DFT results

crystal & space group & case & measured & theory & remark & result \\
\hline
Ca3VCl8 & R-3m & - & - & r²SCAN+U+rVV10 & - & field gradient Vzz (Ca) 1.81 ×10²¹ V/m²; field gradient's asymmetry (Ca) 0.05; quadrupole coupling size (Ca) 1.79 MHz; highest NQR line (Ca) 0.383 MHz; field gradient Vzz (V) 0.093 ×10²¹ V/m²; field gradient's asymmetry (V) 0.01 \\
KYP2O7 (potassium yttrium diphosphate) & P2_1/c & - & - & HSE06 & - & computed band gap 6.91 eV \\
Ba4LaTa10O30 & Imm2 & - & - & r2SCAN & - & states at the Fermi level 0.10 per eV per atom \\
Mg2Pt6B & P4/mmm & Ar_i^{0} center, 36-atom host supercell & - & r²SCAN+SOC & - & density of states within about 0.4 eV of the Fermi level 0.455 states/eV per atom \\
Au2CuIn & Fm-3m & - & - & PET-OMAD-S (machine-learned potential) & without LO-TO splitting & highest zone-center phonon 147 cm-1 \\
Li2InGaTe4 & I-4 & - & - & r²SCAN+rVV10 & - & energy above hull 1 meV/atom; cohesive energy 3.10 eV/atom; density 4.74 g/cm³; formation energy with spin-orbit coupling -0.724 eV/atom \\
Zr4FeAl & P4/mcc & - & - & r2SCAN & - & bulk modulus 105 GPa \\
In5SnBi2 & Pbam & - & - & r²SCAN+rVV10 & - & plasma frequency 6.12 eV; rms Fermi velocity 9.38 ×10⁵ m/s; resistivity times mean free path 13.1 ×10⁻¹⁶ Ω m²; lowest plasma frequency 5.64 eV; highest plasma frequency 6.72 eV; resistivity times mean free path along best axis 11.3 ×10⁻¹⁶ Ω m² \\
Mn2FeB2 & P4/mbm & - & - & PBEsol+DMFT & - & largest lasting moment of a d shell in the paramagnet 0.998 μB; largest instantaneous moment of a d shell 2.131 μB; mass enhancement of the quasiparticles 2.575 \\
Ti8Ga2C3N3 & P-3m1 & - & - & r2SCAN & - & elastic constant (C11) 411 GPa; elastic constant (C12) 95.9 GPa; elastic constant (C13) 107 GPa; elastic constant (C33) 357 GPa; elastic constant (C44) 150 GPa; elastic constant (C14) 4.4 GPa \\
(BBrCl2)(BBr3) & Pm & - & - & r²SCAN+rVV10 & - & energy above hull 3 meV/atom; cohesive energy 3.40 eV/atom; density 3.01 g/cm³ \\
HgCd5O6 & C2/m & - & - & HSE06 & - & computed least direct gap 0.33 eV; computed band gap with spin-orbit coupling 0.24 eV; computed least direct gap with spin-orbit coupling 0.30 eV \\
LiBaAlF6 & P2_1/c & - & - & r²SCAN shifted to the HSE06 gap & - & refractive index at 589 nm (along b) 1.45; refractive index at 589 nm (at 31° from a) 1.45; refractive index at 589 nm (at 31° from c) 1.46 \\
Bi17W3O34 & P1 & - & - & r²SCAN+U shifted to the HSE06 gap & - & refractive index at 589 nm (at 45° from c) 2.52; refractive index at 589 nm (at 20° from b) 2.54; refractive index at 589 nm (at 26° from a) 2.61 \\
ScTi2Cu4 & I4/mmm & - & - & r2SCAN & - & unscreened plasma energy of free electrons 3.84 eV; least unscreened plasma energy over polarisations 2.71 eV; lowest plasmon 14.10 eV; plasmonic quality −ε1/ε2 at 633 nm 0.03; sunlight absorbed by an opaque piece 45 %; daylight through a 10 nm film 24 % \\
Mg2ZnIn & Pmmm & - & - & r2SCAN & - & electrons per atom (filled shells, Zn 3d) 10; band centre from the Fermi level (filled shells, Zn 3d) -7.51 eV; electrons per atom (filled shells, In 5s) 1.5; band centre from the Fermi level (filled shells, In 5s) -5.65 eV; electrons per atom (filled shells, In 5p) 3.2; band centre from the Fermi level (filled shells, In 5p) -3.06 eV \\
AlAsO4 & Cmmm & - & AlAsO4 (P3121): formation enthalpy -1431.1 kJ/mol (298.15 K) & LDA & - & formation energy -2.32 eV/atom \\
melt-quenched amorphous Si0.89Al0.11O1.18N0.51 & - & - & - & r2SCAN & a learned potential made the glass & formation energy -2.279 eV/atom \\
MgMnBi2S4Cl2 & C2/m & Cl_i^{0} center, 30-atom host supercell & - & PBEsol+DMFT & not the ground state & largest lasting moment of a d shell in the paramagnet 4.777 μB; largest instantaneous moment of a d shell 4.800 μB \\
TlNpGeO5 & C2/c & - & - & r2SCAN & - & volume 16.2 Å³/atom \\
CuCr2PuO8 & Cmmm & - & - & r²SCAN+U & - & magnetisation 0.45 T; spin polarisation at Fermi level 100 % \\
MnSn2TeO8 & Cmmm & - & - & HSE06 & - & sizes of the largest moments within atomic spheres (Mn) 4.12 μB \\
SnSe monolayer/Td-MoTe2 interface & - & - & - & r²SCAN+rVV10 & - & unrelaxed work of separation 0.374 J/m²; spacing 3.103 Å; work function of the contact 4.782 eV; change of vacuum level on adding the sheet -0.122 eV \\
BaMg2ZnIn & I4mm & - & - & r2SCAN & metallic, and in good metals electrons carry most of the heat & bulk over shear modulus 1.88; longitudinal sound speed 3.74 km/s; transverse sound speed 2.09 km/s; mean sound speed 2.32 km/s; Debye temperature 228 K; minimum lattice thermal conductivity 0.48 W/(m K) \\